MnPt14Pd (P4/mmm), neutral Pd-on-Pt antisite (site 2 of 5), 32-atom cell, from the pure elements by BEEF-vdW (remark: doubtful: it includes the strain energy of another functional's geometry) -> energy of formation -0.23 eV
HfZrNiCu (Amm2) by r2SCAN -> Im ε_inter at ħω = 0.5 eV 72, Im ε_inter at ħω = 0.75 eV 51, Im ε_inter at ħω = 1 eV 42, Im ε_inter at ħω = 1.25 eV 35, Im ε_inter at ħω = 1.5 eV 28, Im ε_inter at ħω = 2 eV 17
HfRu on AlGaN2(10-10) by r²SCAN with HSE06 band edges (remark: this method failed its lab check) -> φ_Bn 0.85 eV, φ_Bp 3.33 eV
Cu6TaNbSe8 (F-43m), H at an interstitial site by HSE06 -> (+/0) thermodynamic transition level above the valence band edge 1.03 eV, (+/0) thermodynamic transition level below the conduction band edge 1.27 eV, (0/-) thermodynamic transition level above the valence band edge 1.34 eV, (0/-) thermodynamic transition level below the conduction band edge 0.96 eV
Sc4HfN5 (Immm), (010)-oriented surface by r2SCAN -> surface energy γ 1.46 J m⁻²
SrCr3Ga5 (P-3m1) by r2SCAN -> E_form -0.21 eV per atom
amorphous PbBiTeOx (Pb:Bi:Te = 50:30:20) by r²SCAN+rVV10 (remark: a learned potential made the glass) -> specific heat capacity in the harmonic approximation at 500 K 0.257 J/g·K, specific heat capacity in the harmonic approximation at 600 K 0.262 J/g·K
RbTl3Cl4 (Cmmm) by r²SCAN shifted to the HSE06 gap with spin–orbit coupling -> zero-frequency electronic refractive index 1.97, electronic part of the relative permittivity (ε_el) 3.88, n at 589 nm 2.05, long-wavelength birefringence 0.003, optical birefringence at 589 nm 0.003, Abbe value 15
Ca2Mg2GeSi (P4mm) by r2SCAN -> Ge NQCC (absolute value) 17.7 MHz, highest Ge NQR frequency 2.94 MHz, V_zz at the Si nucleus 1.12 ×10²¹ V/m², Si quadrupolar asymmetry parameter η_Q 0.00
Ni2AgSb (Fm-3m) by BEEF-vdW -> near-Fermi-level density of states (DOS, window half-width ≈ 0.2 eV) 0.646 states/eV per atom, avg. Fermi velocity v_F 4.922 10⁵ m/s, G_Hill 26.38 GPa, isotropic Young's modulus in the Voigt–Reuss–Hill (VRH) scheme 73.60 GPa, c11 133.6 GPa, c12 108.9 GPa
BaYOsO6 (P312) by r2SCAN -> magnetic polarization J 0.078 T
α-NaFeO2-type SrHfN2 (R-3m) by r2SCAN -> one-dimensional rms displacement of Sr atoms at 298 K 0.068 angstrom, one-dimensional rms displacement of Hf atoms at 298 K 0.065 angstrom, one-dimensional rms displacement of N atoms at 298 K 0.068 angstrom
NiAs-type magnesium selenide by r2SCAN -> mass per unit volume 4.17 g/cm3, energy above the lowest-energy combination of other phases 24 meV per atom, cohesion energy 3.57 eV per atom; vs measured: MgSe (phase not stated): cohesive energy 662 kJ/mol (heats of formation); MgSe (rock salt, Fm-3m): density 4.21 g/cm³
V2Pt (Fmmm), keeping the V2Ni lattice by PET-OMat-S (machine-learned potential) -> lowest optical-branch frequency at the BZ center (negative for an imaginary mode) 95.99 1/cm
MoNiPt (Imm2) by r2SCAN -> optical absorption per unit volume of a small spherical particle in water between 400 and 700 nm 7.4 μm²/μm³, optical absorption per unit volume of a small spherical particle in water between 700 and 1350 nm 3.1 μm²/μm³
Ba2TlSbO6 (Fm-3m), -1.5% (001) biaxial strain by r²SCANh -> calculated E_g 1.22 eV